Hf₂Te₃Se in Cm
functional: HSE06+D3(BJ)
remark: doubtful: it includes the strain energy of another functional's geometry
ΔE_mix vs. P3̄m1 HfSe₂ and P3̄m1 HfTe₂: 9.182 meV/atom